delta-GaSe (space group P6_3mc), under uniaxial strain of +1% in the [1-100] direction; r2SCAN+D3(BJ); mean strain normal to the load axis: -0.223 %
In1 Sc2 Se1 (space group R-3m), under uniaxial strain of -1.5% in the [11-20] direction; r²SCAN; mean strain normal to the load axis: 0.470 %
Hg1 S5 Se1 Zn5 (space group P3m1), under uniaxial strain of -1.6% in the [0001] direction; HSE; mean strain normal to the load axis: 0.444 %
Hf2RhAu3 (space group P4mm), +1% uniaxial strain along [110]; r²SCAN; mean strain normal to the load axis: -0.228 %